DFT results

Task: estimate the r²SCAN result for Sc₃Mn₃Al₇Si₅ in P6₃/mmc.
Answer: 400–700 nm absorption cross section per volume of a sphere in water in the small-particle limit 11 μm²/μm³ and 700–1350 nm absorption cross section per volume of a sphere in water in the small-particle limit 3.6 μm²/μm³

Task: estimate the r²SCAN result for Mg5NiPt4 in P4/mmm.
Answer: 400–700 nm absorption cross section per volume of a sphere in water in the small-particle limit 19 μm²/μm³ and 700–1350 nm absorption cross section per volume of a sphere in water in the small-particle limit 4.3 μm²/μm³

Task: estimate the r²SCAN result for Y₂Ga₈Al in P4/mmm.
Answer: 400–700 nm absorption cross section per volume of a sphere in water in the small-particle limit 9.8 μm²/μm³ and 700–1350 nm absorption cross section per volume of a sphere in water in the small-particle limit 2.6 μm²/μm³

Task: estimate the r²SCAN result for Ta₂Rh₃Pd₃ in Pmmm.
Answer: 400–700 nm absorption cross section per volume of a sphere in water in the small-particle limit 6.7 μm²/μm³ and 700–1350 nm absorption cross section per volume of a sphere in water in the small-particle limit 2.6 μm²/μm³

Q: What does r²SCAN give for Sc₃RuIn in Fmmm?
A: The 400–700 nm absorption cross section per volume of a sphere in water in the small-particle limit is 15 μm²/μm³ and the 700–1350 nm absorption cross section per volume of a sphere in water in the small-particle limit is 5.8 μm²/μm³.

Q: What does r²SCAN give for Nb3Al3N in Fd-3m?
A: The 400–700 nm absorption cross section per volume of a sphere in water in the small-particle limit is 9.9 μm²/μm³ and the 700–1350 nm absorption cross section per volume of a sphere in water in the small-particle limit is 3.2 μm²/μm³.

Task: estimate the r²SCAN result for Cu11Zn in P2/m.
Answer: 400–700 nm absorption cross section per volume of a sphere in water in the small-particle limit 28 μm²/μm³ and 700–1350 nm absorption cross section per volume of a sphere in water in the small-particle limit 0.82 μm²/μm³

Q: What does r²SCAN give for CaYIr₄ in F4̄3m?
A: The 400–700 nm absorption cross section per volume of a sphere in water in the small-particle limit is 12 μm²/μm³ and the 700–1350 nm absorption cross section per volume of a sphere in water in the small-particle limit is 2.5 μm²/μm³.

Task: estimate the r²SCAN result for Zr₂AuAl₂ in C2/m.
Answer: 400–700 nm absorption cross section per volume of a sphere in water in the small-particle limit 17 μm²/μm³ and 700–1350 nm absorption cross section per volume of a sphere in water in the small-particle limit 5.7 μm²/μm³

Q: What does r²SCAN give for Sc₆SiTe₃Se₂ in C2/m?
A: The 400–700 nm absorption cross section per volume of a sphere in water in the small-particle limit is 15 μm²/μm³ and the 700–1350 nm absorption cross section per volume of a sphere in water in the small-particle limit is 11 μm²/μm³.

Task: estimate the r²SCAN result for PdPt₅B₃ in C2/m.
Answer: 400–700 nm absorption cross section per volume of a sphere in water in the small-particle limit 16 μm²/μm³ and 700–1350 nm absorption cross section per volume of a sphere in water in the small-particle limit 7.2 μm²/μm³

Q: What does r²SCAN give for HfCu2 in P6/mmm?
A: The 400–700 nm absorption cross section per volume of a sphere in water in the small-particle limit is 17 μm²/μm³ and the 700–1350 nm absorption cross section per volume of a sphere in water in the small-particle limit is 4.2 μm²/μm³.

Task: estimate the r²SCAN result for La₂RhAg in P2₁/m.
Answer: 400–700 nm absorption cross section per volume of a sphere in water in the small-particle limit 17 μm²/μm³ and 700–1350 nm absorption cross section per volume of a sphere in water in the small-particle limit 7.1 μm²/μm³

Q: What does r²SCAN give for Ti₂S in Pnma?
A: The 400–700 nm absorption cross section per volume of a sphere in water in the small-particle limit is 14 μm²/μm³ and the 700–1350 nm absorption cross section per volume of a sphere in water in the small-particle limit is 4.2 μm²/μm³.

Task: estimate the r²SCAN result for Y₃AgAu₂ in P4/mmm.
Answer: 400–700 nm absorption cross section per volume of a sphere in water in the small-particle limit 32 μm²/μm³ and 700–1350 nm absorption cross section per volume of a sphere in water in the small-particle limit 6.5 μm²/μm³

Q: What does r²SCAN give for Ti₆In₂C in Fm3̄m?
A: The 400–700 nm absorption cross section per volume of a sphere in water in the small-particle limit is 14 μm²/μm³ and the 700–1350 nm absorption cross section per volume of a sphere in water in the small-particle limit is 4.6 μm²/μm³.

Q: What does r²SCAN give for Pd₃Ge in Pnma?
A: The 400–700 nm absorption cross section per volume of a sphere in water in the small-particle limit is 17 μm²/μm³ and the 700–1350 nm absorption cross section per volume of a sphere in water in the small-particle limit is 4.4 μm²/μm³.

Task: estimate the r²SCAN result for Sc2HfAl9 in P4/mmm.
Answer: 400–700 nm absorption cross section per volume of a sphere in water in the small-particle limit 10 μm²/μm³ and 700–1350 nm absorption cross section per volume of a sphere in water in the small-particle limit 6.3 μm²/μm³

Task: estimate the r²SCAN result for PdAl₅ in I4/mcm.
Answer: 400–700 nm absorption cross section per volume of a sphere in water in the small-particle limit 7.9 μm²/μm³ and 700–1350 nm absorption cross section per volume of a sphere in water in the small-particle limit 3.4 μm²/μm³

Task: estimate the r²SCAN+rVV10 result for La₆GeSb₂S₃ in C2/m.
Answer: 400–700 nm absorption cross section per volume of a sphere in water in the small-particle limit 13 μm²/μm³ and 700–1350 nm absorption cross section per volume of a sphere in water in the small-particle limit 9.3 μm²/μm³

Task: estimate the r²SCAN result for PdPt₃Zn₄ in I4/mmm.
Answer: 400–700 nm absorption cross section per volume of a sphere in water in the small-particle limit 21 μm²/μm³ and 700–1350 nm absorption cross section per volume of a sphere in water in the small-particle limit 5.6 μm²/μm³

Q: What does r²SCAN give for Mg₂Au₂Zn in P4/mbm?
A: The 400–700 nm absorption cross section per volume of a sphere in water in the small-particle limit is 12 μm²/μm³ and the 700–1350 nm absorption cross section per volume of a sphere in water in the small-particle limit is 1.2 μm²/μm³.

Task: estimate the r²SCAN result for Hf₄Ni₃Ir in Pmm2.
Answer: 400–700 nm absorption cross section per volume of a sphere in water in the small-particle limit 15 μm²/μm³ and 700–1350 nm absorption cross section per volume of a sphere in water in the small-particle limit 5.0 μm²/μm³

Q: What does r²SCAN give for Sr₂Pt₃AgGa₄ in P4̄m2?
A: The 400–700 nm absorption cross section per volume of a sphere in water in the small-particle limit is 28 μm²/μm³ and the 700–1350 nm absorption cross section per volume of a sphere in water in the small-particle limit is 4.9 μm²/μm³.

Task: estimate the r²SCAN result for La₂Ir₃CuSn₄ in P4̄m2.
Answer: 400–700 nm absorption cross section per volume of a sphere in water in the small-particle limit 22 μm²/μm³ and 700–1350 nm absorption cross section per volume of a sphere in water in the small-particle limit 7.0 μm²/μm³

Task: estimate the r²SCAN result for La8AgSn2 in C2/m.
Answer: 400–700 nm absorption cross section per volume of a sphere in water in the small-particle limit 19 μm²/μm³ and 700–1350 nm absorption cross section per volume of a sphere in water in the small-particle limit 4.9 μm²/μm³

Q: What does r²SCAN give for CaLaNi₄Ge₄ in P4/mmm?
A: The 400–700 nm absorption cross section per volume of a sphere in water in the small-particle limit is 20 μm²/μm³ and the 700–1350 nm absorption cross section per volume of a sphere in water in the small-particle limit is 10 μm²/μm³.

Q: What does r²SCAN give for Ca₂LaGa₆ in P6/mmm?
A: The 400–700 nm absorption cross section per volume of a sphere in water in the small-particle limit is 15 μm²/μm³ and the 700–1350 nm absorption cross section per volume of a sphere in water in the small-particle limit is 6.8 μm²/μm³.

Task: estimate the r²SCAN result for Li₅Hg₄Pb in P4/mmm.
Answer: 400–700 nm absorption cross section per volume of a sphere in water in the small-particle limit 12 μm²/μm³ and 700–1350 nm absorption cross section per volume of a sphere in water in the small-particle limit 1.8 μm²/μm³

Task: estimate the r²SCAN result for TiPtCuAu in I4̄m2.
Answer: 400–700 nm absorption cross section per volume of a sphere in water in the small-particle limit 9.0 μm²/μm³ and 700–1350 nm absorption cross section per volume of a sphere in water in the small-particle limit 3.9 μm²/μm³

Task: estimate the r²SCAN result for CaTa₃S₆ in P6₃/mcm.
Answer: 400–700 nm absorption cross section per volume of a sphere in water in the small-particle limit 5.7 μm²/μm³ and 700–1350 nm absorption cross section per volume of a sphere in water in the small-particle limit 0.52 μm²/μm³

Q: What does r²SCAN give for Ca₂CuGa₇ in P4mm?
A: The 400–700 nm absorption cross section per volume of a sphere in water in the small-particle limit is 10 μm²/μm³ and the 700–1350 nm absorption cross section per volume of a sphere in water in the small-particle limit is 4.8 μm²/μm³.